Calculated properties

Task: estimate the r2SCAN meta-GGA result for TiVMo$_{4}$ [C2/m, no. 12].
Answer: energy above hull (E$_{hull}$) 13 meV atom⁻¹, cohesive energy per atom 5.44 eV per atom, N(E$_{F}$) 0.65 per eV per atom, unenhanced Sommerfeld coefficient γ 9.12 mJ/(mol K²) and density ρ 8.79 g cm⁻³

Task: estimate the r2SCAN meta-GGA result for alpha-rhombohedral elemental boron (B).
Answer: entropy (298.15 K) 5.187 J/(mol K)
In experiments on B (phase not stated), the standard entropy is 1.4 cal/(mol K).

Q: What does r²SCAN+rVV10 give for amorphous AsSe (atomic ratio As:Se = 37:63) (remark: a learned potential made the glass)?
A: The phonon entropy at 300 K is 5.09 k_B per atom and the zero-point energy (ZPE) is 26.0 meV atom⁻¹.

Q: What does r2SCAN meta-GGA give for RhTe2 [C2/m]?
A: The energy above hull (E$_{hull}$) is 0.0 meV atom⁻¹, the cohesive energy per atom is 3.80 eV per atom, the N(E$_{F}$) is 0.20 per eV per atom, the unenhanced Sommerfeld coefficient γ is 1.44 mJ/(mol K²), the density ρ is 8.22 g cm⁻³ and the SOC-corrected formation energy is -0.460 eV per atom.
Measurements on RhTe2 (pyrite, Pa-3) find a density of 8.84 g/cm³ (polycrystal).

Task: estimate the r²SCAN+rVV10 result for MgHgSe$_{2}$ [Pmn2$_{1}$, no. 31].
Answer: constant-volume heat capacity at 50 K 41.2 J/(mol K), constant-volume heat capacity at 100 K 68.0 J/(mol K), constant-volume heat capacity at 200 K 88.4 J/(mol K), constant-volume heat capacity at 298 K 94.4 J/(mol K), constant-volume heat capacity at 600 K 98.4 J/(mol K) and constant-volume heat capacity at 1000 K 99.2 J/(mol K)

Task: estimate the DFT (PBEsol) result for Sr$_{3}$SSe$_{2}$ [Immm, no. 71].
Answer: frequency of the lowest Γ-point optical mode (negative values denote imaginary frequencies) 90.21 cm-1, direction-averaged optical dielectric constant 5.236, mean coefficient of linear thermal expansion at T = 300 K 13.80 ×10⁻⁶ K⁻¹, Grüneisen γ(300 K) 1.423, isobaric heat capacity at 300 K 147.00 J/(mol K) and entropy (298.15 K) 232.14 J/(mol K)

Task: estimate the PBEsol+DMFT result for Sc$_{4}$Pt$_{2}$PdLi [R-3m, no. 166].
Answer: electronic heat capacity coefficient 16.440 mJ/(mol K²)

Task: estimate the r2SCAN meta-GGA result for Ca$_{2}$ZnGa [Fm-3m, no. 225].
Answer: energy above hull (E$_{hull}$) 33 meV atom⁻¹, cohesive energy per atom 2.49 eV per atom, N(E$_{F}$) 0.48 per eV per atom, unenhanced Sommerfeld coefficient γ 4.56 mJ/(mol K²) and density ρ 3.68 g cm⁻³

Q: What does PBEsol+DMFT give for Ti$_{3}$TaCN [Amm2, no. 38]?
A: The electronic heat capacity coefficient is 7.326 mJ/(mol K²).

Task: estimate the r2SCAN meta-GGA result for BaSr$_{2}$O$_{3}$ [Immm, no. 71].
Answer: constant-volume heat capacity at 50 K 36.6 J/(mol K), constant-volume heat capacity at 100 K 84.0 J/(mol K), constant-volume heat capacity at 200 K 124.2 J/(mol K), constant-volume heat capacity at 298 K 136.8 J/(mol K), constant-volume heat capacity at 600 K 146.4 J/(mol K) and constant-volume heat capacity at 1000 K 148.2 J/(mol K)

Task: estimate the r²SCAN+U result for Cu$_{3}$Ni$_{4}$ZrO$_{12}$ [Im-3, no. 204].
Answer: energy above hull (E$_{hull}$) 93 meV atom⁻¹, N(E$_{F}$) 0.17 per eV per atom, unenhanced Sommerfeld coefficient γ 8.2 mJ/(mol K²) and density ρ 6.41 g cm⁻³

Q: What does r2SCAN meta-GGA give for ZrTi$_{3}$Se$_{6}$ [R-3, no. 148]?
A: The energy above hull (E$_{hull}$) is 35 meV atom⁻¹, the cohesive energy per atom is 4.88 eV per atom, the N(E$_{F}$) is 0.43 per eV per atom, the unenhanced Sommerfeld coefficient γ is 10.1 mJ/(mol K²) and the density ρ is 5.38 g cm⁻³.

Task: estimate the r²SCAN+rVV10, harmonic result for OsTeSe [P2$_{1}$3, no. 198] (element: Te).
Answer: ω$_{upper}$/ω$_{lower}$ of the lowest phonon gap (r2SCAN, 1 if none) 1.1, vibrational zero-point energy at the r²SCAN level 33.3 meV atom⁻¹, S$_{vib}$(298 K, r2SCAN) 92.1 J/(mol K), average vibrational frequency of Te (r2SCAN) 176 cm-1, ⟨F⟩_Te (r²SCAN) 251 N/m and 1D u$_{rms}$(Te) at 0 K (r2SCAN) 0.0291 angstrom

Q: What does PBEsol+DMFT give for cubic lanthanum titanium trioxide (LaTiO3) [Pm-3m, no. 221]?
A: The electronic heat capacity coefficient is 6.765 mJ/(mol K²).

Q: What does r2SCAN meta-GGA give for Y$_{3}$MgRh$_{2}$ [Ibam, no. 72]?
A: The energy above hull (E$_{hull}$) is 88 meV atom⁻¹, the cohesive energy per atom is 4.74 eV per atom, the N(E$_{F}$) is 0.46 per eV per atom, the unenhanced Sommerfeld coefficient γ is 6.42 mJ/(mol K²) and the density ρ is 5.48 g cm⁻³.

Task: estimate the r2SCAN meta-GGA result for YIr$_{2}$Ga$_{2}$ [P4/nmm, no. 129].
Answer: energy above hull (E$_{hull}$) 5 meV atom⁻¹, cohesive energy per atom 5.62 eV per atom, N(E$_{F}$) 0.40 per eV per atom, unenhanced Sommerfeld coefficient γ 4.75 mJ/(mol K²), density ρ 11.34 g cm⁻³ and SOC-corrected formation energy -0.790 eV per atom